Calculated properties

Within r2SCAN+rVV10, Nb₂SbO₇F (#65) is found to have a ρ_calc of 5.55 g/cm^3, an energy above the convex hull of competing phases of -34 meV per atom and an atomisation energy per atom of 5.95 eV atom⁻¹.